formula	space group	case	method	remark	result
Ca2Si	Fm-3m	-	DFT (r2SCAN)	-	distance to the next valence band 0.00 eV
Hf₂SbSe₂	R-3m, no. 166	-	r²SCAN+rVV10	-	wavelength (dip in reflectance) 670 nm; reflectance (dip in reflectance) 32 %
Li₅NBr₂	Immm, no. 71	under an applied pressure of 12 GPa	DFT-PBEsol	-	calculated smallest direct gap 2.284 eV
DyErY2N4	P2/m	-	DFT (r2SCAN)	4f levels left out	energy above hull 3 meV/atom; density 8.08 g/cm³
Y₂CrO₆	C2/c, no. 15	-	DFT (r2SCAN)	-	nearest neighbours (Cr–O) 1.62 Å; nearest neighbours (Y–O) 2.24 Å
HfPtAgCu	I-4m2, no. 119	same cell size and shape as HfPtPdCu	DFT (r2SCAN)	-	resistivity times mean free path, ρλ (in the basal plane) 16.26 10⁻¹⁶ Ω m²; resistivity times mean free path, ρλ (along c) 35.52 10⁻¹⁶ Ω m²
ordered Al₀.₅Ga₀.₅PTe₂Se₂	P1, no. 1	ε_[100] = -0.5%, uniaxial	DFT (r2SCAN)	-	energy relative to the unstrained cell 0.100 meV/atom; uniaxial stress, positive in tension -0.214 GPa
Ba₂InO₃F	P4/nmm, no. 129	barium-on-indium antisite	r²SCAN with HSE06 band edges	further charges may be stable	transition level above valence band (0/-1) 1.01 eV; transition level below conduction band (0/-1) 2.61 eV
Y₂Au₃Sn	Pmm2, no. 25	-	DFT (r2SCAN)	-	volume 22.4 Å³/atom
Cu₂OSe	Cmcm, no. 63	-	DFT (r2SCAN)	-	bulk modulus 97 GPa
La6Ge2SeS3	C2/m	-	r²SCAN+rVV10	-	elastic constant (C46) -10.3 GPa
Ba₃CuPtO₆	C2/c, no. 15	-	DFT (r2SCAN)	-	rms displacement at 298 K (Pt, a) 0.059 Å; rms displacement at 298 K (Pt, b) 0.063 Å; rms displacement at 298 K (Pt, c) 0.058 Å; rms displacement at 298 K (O, a) 0.086 Å; rms displacement at 298 K (O, b) 0.094 Å; rms displacement at 298 K (O, c) 0.084 Å